Computed values

tetragonal GeHf2 in No. 140 / phonons alone in r2SCAN, at 300 K / electron mean free path λ at 300 K (r2SCAN): 9.6 nm